Computed values

| compound | space group | functional | formation energy [eV per atom] |
|---|---|---|---|
| cubic Ni6Pd2N | Fm-3m | DFT-PBEsol | 0.01 |